Q: What does PBEsol give for F6 Mn1 Zr1 (space group R3̄, no. 148) (remark: doubtful)?
A: The ν (Hill average) is -0.018.

Task: estimate the HSE06 result for Mo1 Nb2 Ni1 (space group Fm3̄m, no. 225).
Answer: ν (Hill average) 0.366, polycrystalline longitudinal elastic wave velocity vl 5.725 km s⁻¹, shear sound speed (polycrystalline) 2.628 km s⁻¹ and θD from elastic constants 353.9 K